* zinc-blende CdSe, temperature: 300: PBEsol phonon thermal conductivity κ_ph in the best heat-conducting direction at 300 K (Boltzmann transport, PBEsol functional) 8.49 W/m-K, PBEsol-BTE mean phonon thermal conductivity at 300 K neglecting phonon-isotope scattering 8.81 W/m-K, 4ph share of the total scattering rate of heat-carrying phonons in a PBEsol phonon BTE calculation at 300 K 44.0 %, PBEsol BTE phonon MFP at 50% thermal conductivity accumulation at 300 K 187.7 nm, a-axis lattice thermal conductivity at 300 K (BTE, PBEsol) 8.49 W/m-K, κ_ph,b (300 K, PBEsol BTE) 8.49 W/m-K; vs measured: CdSe (hexagonal, point group 6mm, P63mc): thermal conductivity = 6.2 W/(m K) (single crystal, in the basal plane, 293 K)
* AgAl3As2Te2 (space group P-4m2), temperature: 300: PBEsol phonon thermal conductivity κ_ph in the best heat-conducting direction at 300 K (Boltzmann transport, PBEsol functional) 3.95 W/m-K, PBEsol-BTE mean phonon thermal conductivity at 300 K neglecting phonon-isotope scattering 3.13 W/m-K, 4ph share of the total scattering rate of heat-carrying phonons in a PBEsol phonon BTE calculation at 300 K 23.1 %, PBEsol BTE phonon MFP at 50% thermal conductivity accumulation at 300 K 16.6 nm, a-axis lattice thermal conductivity at 300 K (BTE, PBEsol) 3.95 W/m-K, κ_ph,b (300 K, PBEsol BTE) 3.95 W/m-K
* BaAgSeF (space group P4/nmm), temperature: 300: PBEsol phonon thermal conductivity κ_ph in the best heat-conducting direction at 300 K (Boltzmann transport, PBEsol functional) 1.37 W/m-K, PBEsol-BTE mean phonon thermal conductivity at 300 K neglecting phonon-isotope scattering 1.18 W/m-K, 4ph share of the total scattering rate of heat-carrying phonons in a PBEsol phonon BTE calculation at 300 K 25.9 %, PBEsol BTE phonon MFP at 50% thermal conductivity accumulation at 300 K 9.3 nm, a-axis lattice thermal conductivity at 300 K (BTE, PBEsol) 1.37 W/m-K, κ_ph,b (300 K, PBEsol BTE) 1.37 W/m-K